Calculated properties

* Zn₂Ru₂YB (space group P4/mmm): r2SCAN meta-GGA bulk resistivity times mean free path along the axis where the product is largest 19.0 ×10⁻¹⁶ Ω m²
* Nb₄MgO₁₀ (space group P1): r2SCAN meta-GGA hole effective mass mh* at 37° from the (001) normal 1.2 m₀, hole effective mass mh* at 30° from [010] 3.6 m₀, hole eff. mass (7° from bc-plane normal) 6.7 m₀
* PtZnCaGe₂ (space group I-4m2): PET-OMat-S (machine-learned potential) Hill shear modulus 20.18 GPa, Hill-averaged Young's modulus 55.64 GPa, elastic stiffness c11 114.1 GPa, elastic stiffness c12 37.55 GPa, elastic stiffness c13 65.94 GPa, elastic stiffness c33 136.5 GPa
* IrSb₃S₆ (space group P2₁/m): r²SCAN+rVV10 energy above hull (E_hull) 60 meV/atom, cohesive energy per atom 3.78 eV per atom, density 5.51 g/cm³, formation energy with SOC -0.327 eV per atom
* V₂SrO₅ (space group Pmmn), at 600 K: r²SCAN+U third- to second-order force ratio F3/F2 in percent at classical thermal displacements 22, percentage of the inverse lifetime of heat-carrying phonons due to four-phonon collisions 11, coherence contribution to lattice thermal conductivity in percent 11
* (110)-oriented Zr₅Sc₄ surface (space group I4/mmm), 13.5 Å film: r²SCAN+D3(BJ)-ATM computed band gap 0.0 eV
* Pd2ThO4 (space group I41/a): r2SCAN meta-GGA average volume per atom 13 Å^3/atom
* ordered Ta₀.₅Nb₀.₅Fe (space group P4/mmm): r2SCAN meta-GGA mean Bader charge on tantalum atoms 0.81 e, mean Bader charge on niobium atoms 0.81 e, mean Bader charge on iron atoms -0.81 e
* SnNiTl₂O₆ (space group C2): r²SCAN+U shifted to the HSE06 gap computed absorption onset energy minus bandgap 0.65 eV, energy at which direct absorption first reaches 10 per micrometre 2.74 eV, coefficient of direct absorption for 589 nm light 3.6 per μm, theoretical maximum power conversion efficiency of a 0.5 μm thick solar cell from direct absorption 18.6 %
* SnIn₂O₅ (space group Cmcm), at 600 K: r2SCAN meta-GGA third- to second-order force ratio F3/F2 in percent at classical thermal displacements 21, percentage of the inverse lifetime of heat-carrying phonons due to four-phonon collisions 16, coherence contribution to lattice thermal conductivity in percent 14
* ordered Mg₀.₂₅Zn₀.₇₅O (space group Cm): r2SCAN meta-GGA temperature coefficient of the band gap at 300 K -0.45 meV/K, zero-point renormalisation (ZPR) of Eg -299 meV, vibrational correction to the energy gap at 300 K including zero-point motion -372 meV, temperature-induced bandgap shift from 0 K to 300 K -73 meV, average high-frequency dielectric constant ε∞ 3.80
* CrIr3 (space group Pm-3m), Fe substituting for Ir, 1 in 24: PBEsol+DMFT largest lasting magnetic moment of any d shell in the paramagnetic regime 1.334 Bohr magnetons, largest equal-time local magnetic moment of any d shell 2.348 Bohr magnetons